Calculated properties

DFT-r2SCAN predicts that Nb$_4$VMo (No. 164) has a Drude plasma energy ħΩ_p of 6.30 eV, an RMS Fermi velocity of 5.00 ×10⁵ m/s, a ρ$_{0λ}$ product of 6.77 ×10⁻¹⁶ Ω m², a smallest principal plasma frequency of 6.20 eV, a ħω_p (max) of 6.50 eV and a ρλ product along the best axis of 6.47 ×10⁻¹⁶ Ω m². DFT-r2SCAN predicts that a (31$\bar{1}$)-oriented surface of lanthanum disilicate (No. 12) (top layer Si, then LaO, from the bulk band edges) has a surface IP of 5.96 eV. r²SCAN+rVV10 gives MgInAlSe$_4$ (No. 82) a specific heat at constant volume at 298 K of 0.334 J g⁻¹ K⁻¹. DFT-r2SCAN predicts that MnZn5 (Cmmm) has a volume dependence of the magnetic moment, ∂ln m/∂ln V of 0.80 and a bulk modulus of elasticity of 92.1 GPa. DFT-HSE06 gives Rb2K2TiSiF12 (R-3m) a calculated E$_g$^dir of 7.11 eV. the RPA on formation and cohesion (on r²SCAN's orbitals) gives Tl$_2$Pt$_2$O$_7$ pyrochlore a RPA cohesive energy of 3.77 eV atom⁻¹ and a formation energy from exact exchange plus RPA correlation (EXX+RPA) of -0.79 eV atom⁻¹. DFT-r2SCAN predicts that ScAgSn2 (P4/mmm) has a n(Sn 5p) per atom summed over filled states of 2.9 and a DOS-weighted average of E − E$_F$ over occupied Sn 5p states of -3.32 eV. DFT-r2SCAN predicts that Mg4Pt15Zn (P4/mmm) has an electronic DOS at the Fermi energy of 0.93 per eV per atom. r²SCAN+U predicts that LiPbUCl$_6$ (No. 163) has a distance to the convex hull of 53 meV atom⁻¹ and a mass density of 4.32 g cm⁻³. r²SCAN+rVV10 gives C$_{34}$H$_{18}$O$_{20}$Sr$_5$ (No. 2) a distance to the convex hull of 165 meV atom⁻¹, a cohesive energy (E$_{coh}$) of 5.71 eV atom⁻¹ and a mass density of 2.33 g cm⁻³. r²SCAN+rVV10 with HSE06 band edges gives indium-site cerium ($\mathrm{Ce_{In}}$) in In$_4$As$_3$P (No. 215) a number of singly occupied orbitals in the 0 charge state of 1. MACE-MPA-0 (machine-learned potential) gives NbTa$_2$W$_5$ (No. 6) a compression modulus of 310 GPa. DFT-r2SCAN predicts that As2CeDyO2Zn2 (P4mm) has a cell volume per atom of 17.8 Å³/atom. DFT-HSE06 gives SrNb4O6 (P4/mmm) a calculated band gap E$_g$ of 0.00 eV. DFT-r2SCAN predicts that LaScCo$_4$Ni$_2$C$_2$ (No. 139) has a N(E) within ~0.4 eV of E$_F$ of 0.634 states/eV per atom and a maximum zone-centre phonon frequency ω$_{max}$ of the modelled cell of 652.8 cm⁻¹. DFT-HSE06 predicts that oxygen-site fluorine ($\mathrm{F_{O}}$) in beta-magnesium sulfate (multiplicity 4, Wyckoff letter c, fractional position 0.12, 0.25, 0.77) has a transition level ε(+/−) measured from the VBM of 3.68 eV and a transition level ε(+/−) measured down from the CBM of 4.16 eV.